DFT results

We ran DFT (r2SCAN) on CaSiB₂O₆ [P1] and found that its unit cell volume is 99.00 Å³, its number of atoms in the cell is 10 and its volume per atom is 9.900 Å³.
When SrLa₂PbO₆ [R3̄] is calculated with DFT (PBEsol), the conventional cell volume (hexagonal axes, 30 atoms) is 496.5 Å³.
When Y₃CoPd [P2₁/m] is calculated with DFT (r2SCAN), the unit cell volume (20 atoms) is 481.4 Å³.
When ordered In₀.₇₅Al₀.₂₅As₀.₂₅Sb₀.₇₅ [P3m1] is calculated with r²SCAN+SOC, the unit cell volume (8 atoms) is 256.0 Å³.
We ran CAM-B3LYP on AgHg₂AlSe₄ [I4̄2m] and found that its conventional cell volume is 436.7 Å³, its number of atoms in the cell is 16 and its volume per atom is 27.29 Å³.
We ran DFT (r2SCAN) on Ca2Hg9Zn8 [R-3m] and found that its volume of the unit cell (hexagonal axes, Z = 3) is 1196 Å³.
When MnFeO₂(OH)₂ [P2₁] is calculated with DFT (r2SCAN), the unit-cell volume (16 atoms) is 132.8 Å³.
We ran DFT (r2SCAN) on Ce₂Co₁₅Ga₂ [R3̄m] and found that its unit-cell volume (hexagonal axes, Z = 3) is 742.7 Å³.
We ran DFT (r2SCAN) on MoFe₉Sb₃ [Ama2] and found that its conventional cell volume (Z = 4) is 852.3 Å³.
When L12 FePd₃ is calculated with OFR2, the conventional cell volume (Z = 1) is 56.44 Å³.
When ordered InP₀.₅As₀.₂₅Sb₀.₂₅ [P4̄m2] is calculated with PET-OMat-S (machine-learned potential), the volume of the unit cell is 236.9 Å³, the number of atoms in the cell is 8 and the volume per atom is 29.62 Å³.
We ran r²SCAN+rVV10 on EuHO [P4/nmm] and found that its unit-cell volume (6 atoms) is 85.50 Å³.